DFT results

cubic Ba2SrWO6 (Pn-3, cubic)
functional: DFT-r2SCAN
EFG V_zz (Sr): -0.24 ×10²¹ V/m²
EFG asymmetry (Sr): 0.00
Sr quadrupolar coupling constant C_Q (absolute value): 1.74 MHz
maximum strontium nuclear quadrupole resonance (NQR) frequency: 0.290 MHz
EFG V_zz (W): -0.017 ×10²¹ V/m²
EFG asymmetry (W): 0.00

monoclinic Bi3SnS6 (P2_1/m, monoclinic)
functional: r2SCAN+rVV10
formation enthalpy: -0.37 eV per atom

hexagonal TlPuS2 (P6_3/mmc, hexagonal)
functional: r2SCAN+rVV10
electron DOS effective mass: 3.8 m0
effective density of states for electrons at T = 300 K: 1.8e+20 per cm³
energy separation to the next conduction band of the same spin: 0.02 eV
effective mass of holes: 0.78 m0
valence-band density-of-states effective mass: 1.3 m0
VB effective density of states at 300 K: 3.6e+19 per cm³

B2 VRu, Ru 3d level, reference: ruthenium, in space group 194
functional: DFT-r2SCAN
BE relative to E_F: 280.09 eV
core-level binding energy shift: 0.09 eV
initial-state contribution to the binding energy shift: 0.18 eV
core-level shift due to final-state effects: -0.09 eV